According to r2SCAN + spin-orbit coupling, conduction electrons in BaS in Pm3̄m has a Seebeck coefficient (1e+18 cm⁻³ doping, 900 K) of -619 μV K⁻¹, a Seebeck coefficient (1e+19 cm⁻³ doping, 900 K) of -421 μV K⁻¹, a Seebeck coefficient (1e+20 cm⁻³ doping, 900 K) of -230 μV K⁻¹ and a Seebeck coefficient (1e+21 cm⁻³ doping, 900 K) of -81 μV K⁻¹.

At the r2SCAN + spin-orbit coupling level, free holes in Hf₃N₄ in C2/m (remark: The undoped crystal's own electrons and holes change the coefficient by 10 μV/K or more up to 10¹⁸ per cm³ at 900 K, and the second set's often at heavier doping and lower temperature too. Those values hang on the gap, and on giving electrons and holes the same relaxation time. r2SCAN usually makes a gap too narrow. HSE06 gives these bands a gap of 1.88 eV) shows a Seebeck coefficient (1e+18 cm⁻³ doping, 900 K) of 734 μV K⁻¹, a Seebeck coefficient (1e+19 cm⁻³ doping, 900 K) of 547 μV K⁻¹, a Seebeck coefficient (1e+20 cm⁻³ doping, 900 K) of 351 μV K⁻¹ and a Seebeck coefficient (1e+21 cm⁻³ doping, 900 K) of 171 μV K⁻¹.

At the r2SCAN + spin-orbit coupling level, electrons in K2TeCl6 in P21/c shows a Seebeck coefficient (1e+18 cm⁻³ doping, 900 K) of -719 μV K⁻¹, a Seebeck coefficient (1e+19 cm⁻³ doping, 900 K) of -520 μV K⁻¹, a Seebeck coefficient (1e+20 cm⁻³ doping, 900 K) of -323 μV K⁻¹ and a Seebeck coefficient (1e+21 cm⁻³ doping, 900 K) of -126 μV K⁻¹.

According to r2SCAN + spin-orbit coupling, conduction electrons in CdCON₂H₄Cl₂ in P1̄ has a Seebeck coefficient (1e+18 cm⁻³ doping, 900 K) of -574 μV K⁻¹, a Seebeck coefficient (1e+19 cm⁻³ doping, 900 K) of -377 μV K⁻¹, a Seebeck coefficient (1e+20 cm⁻³ doping, 900 K) of -189 μV K⁻¹ and a Seebeck coefficient (1e+21 cm⁻³ doping, 900 K) of -45 μV K⁻¹.